First-principles data

We ran DFT (r2SCAN) on Co3Ni (P21/m) and found that its elastic constant (C11) is 385 GPa, its elastic constant (C12) is 125 GPa, its elastic constant (C13) is 174 GPa, its elastic constant (C22) is 437 GPa, its elastic constant (C23) is 130 GPa and its elastic constant (C33) is 374 GPa.